Calculated properties

r²SCAN predicts that monoclinic MgAgAu2Zn [P21/m, monoclinic] has an elastic constant (C46) of 4.5 GPa.